crystal; symmetry; method; cell volume V (8 atoms) [Å³]
ZnBeTe2; P4/nmm; r2SCAN+rVV10; 195.2